Computed values

r2SCAN+rVV10 predicts that HgSnSe in Cmme has a magnetic moment of 0.00 μB per formula unit. PBE0 predicts that pyrochlore Y2Ti2O7 in Fd-3m has a magnetic moment of 0.00 μB/formula unit. r2SCAN+rVV10 gives orthorhombic Rb2Pt3O8 in Pmma (remark: the magnetic order is undecided) a magnetic moment of 0.00 μB per formula unit. DFT (r2SCAN) predicts that tetragonal NbNi8 in I4/mmm has a net moment of 2.26 μB/formula unit. r2SCAN+U gives LiAlV4O8 in I-4 a magnetic moment of 0.00 μB per formula unit. LDA+SOC predicts that tetragonal Ta2Mn3Al in P4/mmm (remark: another spin order may be lower) has a magnetic moment of 1.42 μB per formula unit. DFT (r2SCAN) gives trigonal FeMo3Al2 in P3m1 (remark: not the ground state) a total magnetic moment per formula unit of 2.12 μB. SOGGA predicts that tetragonal MoPt2Ni in P4/mmm (remark: another spin order may be lower) has a total spin moment per formula unit of 1.20 μB. DFT (r2SCAN) gives tetragonal Mn9Al in P4/m (remark: the magnetic order is undecided) a net moment per formula unit of 3.6 μB. r2SCAN+U+rVV10 gives Fr3Mn2Cl7 in I4/mmm a magnetic moment per formula unit of 0.00 μB. DFT (r2SCAN) gives hexagonal Tb3Mn2C6 in P63/m (remark: 4f moments left out) a magnetic moment of 2.91 μB per formula unit. HSE12s predicts that monoclinic GdCuS2 in P21/c (remark: other calculations of this phase find no net moment) has a magnetic moment per formula unit of 7.0 μB. optB86b-vdW predicts that tetragonal Mo3HSF23 in P42mc has a total magnetic moment of 0.00 μB per formula unit. revTPSS predicts that tetragonal BaMn2Bi2 in I4/mmm has a total magnetic moment of 0.00 μB/formula unit. r2SCAN+U gives triclinic MgFeV(P2O7)2 in P1 a magnetic moment per formula unit of 3.00 μB. r2SCAN+U gives VOF in Pmn21 a total magnetic moment of 2.00 μB per formula unit. DFT (r2SCAN) gives Ni4Pd5 in Immm a magnetic moment of 5.27 μB per formula unit. DFT (r2SCAN) gives Sr2Mn2ZnSn3 in I4mm (remark: another spin order may be lower) a total spin moment of 6.87 μB/formula unit. DFT (r2SCAN) gives rhombohedral KLaSe2 in R-3m a magnetic moment of 0.00 μB per formula unit. DFT (r2SCAN) predicts that monoclinic Ba(N3)Cl in P21/m has a total magnetic moment per formula unit of 0.00 μB. PBEsol+SOC gives tetragonal CuNi2Co in P4/mmm a total spin moment of 2.87 μB/formula unit. PBE+U predicts that rhombohedral Na4BiCo3O8 in R-3m (remark: another spin order may be lower) has a magnetic moment of 8.0 μB/formula unit. DFT (r2SCAN) predicts that Nd3Pt3Bi4 in I-43d (remark: 4f moments left out) has a total spin moment per formula unit of 0.00 μB. DFT (r2SCAN) gives monoclinic Sr2ZnAsN in P21/m a total spin moment of 0.00 μB/formula unit. r2SCAN+rVV10 predicts that CsMn2SbO in I4mm has a total spin moment of 0.00 μB per formula unit. DFT (r2SCAN) gives tetragonal V5Mn4Fe in P4/mmm a magnetic moment of 1.68 μB/formula unit. PBE+U predicts that monoclinic TlMnZr2F11 in C2/m (remark: another spin order may be lower) has a total spin moment per formula unit of 5.00 μB. r2SCAN+D4 predicts that Mn2SiO4 olivine (remark: in its own antiferromagnetic order) has a total magnetic moment of 0.00 μB per formula unit. r2SCAN+rVV10 predicts that trigonal BaMgO2 in P3121 has a magnetic moment per formula unit of 0.00 μB. DFT (r2SCAN) predicts that K3Ag2Cl5 in Imm2 has a magnetic moment per formula unit of 0.00 μB. r2SCAN+rVV10 predicts that orthorhombic Nb5Al in Cmmm has a total magnetic moment of 0.00 μB per formula unit. DFT (r2SCAN) gives Ir5Si3 in P63/mmc a net magnetic moment of 0.00 μB/formula unit.